Computed values

orthorhombic V2TaO6 (Amm2) by r2SCAN+U -> phonon entropy Sph(50 K) 7.2 J/(mol K), phonon entropy Sph(100 K) 30.6 J/(mol K), phonon entropy Sph(200 K) 92.7 J/(mol K), phonon entropy Sph(298 K) 152.1 J/(mol K), phonon entropy Sph(600 K) 285.3 J/(mol K), phonon entropy Sph(1000 K) 394.2 J/(mol K)
rhombohedral NbLi7O6 (R3) by r2SCAN -> phonon entropy Sph(50 K) 6 J/(mol K), phonon entropy Sph(100 K) 29 J/(mol K), phonon entropy Sph(200 K) 113 J/(mol K), phonon entropy Sph(298 K) 199 J/(mol K), phonon entropy Sph(600 K) 402 J/(mol K), phonon entropy Sph(1000 K) 570 J/(mol K)
rhombohedral TiHf3CaSe8 (R-3m) by r2SCAN+rVV10 -> ΔE_hull 16 meV/atom, cohesive energy of the solid 5.37 eV/atom, D(EF) 0.22 per eV per atom, γ_bare 6.6 mJ/(mol K²), theoretical density 6.34 g/cm3, ΔHf (incl. SOC) -1.615 eV/atom
monoclinic ordered Hf0.5Ti0.5VSe4 (C2/m), 2D sheet, 1L nanosheet by PBEsol+DMFT -> Sommerfeld coefficient γ 23.196 mJ/(mol K²)